{"formula": "Ga4HgAs4Se", "sg": "R3m", "xc": "the study of doping limits (r²SCAN+rVV10, against HSE06's band edges)", "n-type doping limit (E_CBM − EF) [eV]": 0.05, "E_pin(p-type) − E_VBM [eV]": 0.54, "higher of the two doping limits, each measured into the gap from its band edge [eV]": 0.54}
{"formula": "PrCsO2", "sg": "P63/mmc", "xc": "the study of doping limits (r²SCAN, against HSE06's band edges)", "n-type doping limit (E_CBM − EF) [eV]": 0.45, "E_pin(p-type) − E_VBM [eV]": 0.74, "lesser of the p-type doping limit above EV and the n-type doping limit below EC [eV]": 0.45}